DFT results

formula; symmetry; functional; result
KTlMnF6; P-31c; HSE06 hybrid DFT; sizes of the largest moments within atomic spheres (Mn) 4.29 μB
monoclinic CrPd2Au6 intermetallic; C2/m; r2SCAN meta-GGA; "log moment slope with log volume 0.32; hydrostatic bulk modulus 154 GPa"